DFT results

cadmium selenide (CdSe) (Pmmn, orthorhombic); r²SCAN; volume of the unit cell (Z = 6): 376.6 Å³; volume per atom: 31.38 Å³
tantalum tetratelluride (TaTe4) (P4/mcc, tetragonal); PBEsol; volume of the unit cell (Z = 2): 285.1 Å³; volume per atom: 28.51 Å³
KSb5S8 (Pc, monoclinic); PBEsol; volume of the unit cell (56 atoms): 1397 Å³
MnNi2Ga (Fm-3m, cubic); PET-OMat-S (machine-learned potential); volume of the unit cell: 193.9 Å³; number of formula units Z: 4
barium titanium sulfide (BaTiS3) (Cmc21, orthorhombic); r²SCAN+rVV10; volume of the unit cell: 457.4 Å³; number of atoms in the cell: 20
Ca3Mg6Sb2PAs3 (P31m, trigonal); r²SCAN; volume of the unit cell: 370.8 Å³; number of formula units Z: 1
Rb4K2O (I4/mmm, tetragonal); r²SCAN; volume of the unit cell: 857.5 Å³; number of formula units Z: 2; volume per atom: 61.25 Å³
Ga3Al2Sb5 (R3m, rhombohedral); PBEsol; volume of the unit cell (hexagonal axes): 866.2 Å³; number of formula units Z: 3
Y6N5 (C2/m); r²SCAN; volume of the unit cell: 357.3 Å³; number of formula units Z: 2
Ba7In2SbN2 (Cmmm); r²SCAN+rVV10; volume of the unit cell (24 atoms): 801.4 Å³
Ba2WAgO6 (C2/m, monoclinic); r²SCAN; volume of the unit cell: 293.2 Å³; number of atoms in the cell: 20; volume per atom: 14.66 Å³
Ta2AgPd3Cu2 (I4/mmm, tetragonal); MACE-MPA-0 (machine-learned potential); volume of the unit cell (Z = 4): 492.6 Å³; volume per atom: 15.39 Å³
Y5Te4Se (I4/m, tetragonal); r²SCAN+rVV10; volume of the unit cell: 558.2 Å³; number of atoms in the cell: 20
AlGeP (P3m1, trigonal); LDA; volume of the unit cell: 125.4 Å³; number of atoms in the cell: 6
Ti6GaSb (Pm-3); PBEsol; volume of the unit cell: 131.4 Å³; number of formula units Z: 1; volume per atom: 16.43 Å³
WCr5 (Cmmm, orthorhombic); r²SCAN; volume of the unit cell: 145.4 Å³; number of atoms in the cell: 12; volume per atom: 12.12 Å³
Cu2Be2GeO5 (P21/m, monoclinic); r²SCAN; volume of the unit cell: 362.0 Å³; number of atoms in the cell: 40
Ge3P4 (P63/m); PET-OMat-S (machine-learned potential); volume of the unit cell: 337.7 Å³; number of formula units Z: 2
Cs3CoF6 (Fm-3m, cubic); PBE (remark: not the ground state); volume of the unit cell: 880.1 Å³; number of formula units Z: 4; volume per atom: 22.00 Å³
Zr (Fm-3m); PBEsol; volume of the unit cell: 89.10 Å³; number of atoms in the cell: 4
Cr3Ni (Cmmm, orthorhombic); PBEsol; volume of the unit cell: 87.48 Å³; number of atoms in the cell: 8
Li2AuF6 (C2/m, monoclinic); r²SCAN; volume of the unit cell: 194.8 Å³; number of formula units Z: 2
rhombohedral BiAlO3 (R3c); r²SCAN; volume of the unit cell (hexagonal axes): 333.8 Å³; number of formula units Z: 6
InGeTe3 (R-3); rev-vdW-DF2; volume of the unit cell (hexagonal axes): 953.7 Å³; number of formula units Z: 6; volume per atom: 31.79 Å³